First-principles data

r²SCAN with the coupling to phonons predicts that SrPd4As2 (space group Cmmm) has a Sommerfeld coefficient γ in r2SCAN of 11.57 mJ/(mol K²). r²SCAN with the coupling to phonons gives CaNiBN (space group P4/nmm) a Sommerfeld coefficient γ in r2SCAN of 1.53 mJ/(mol K²).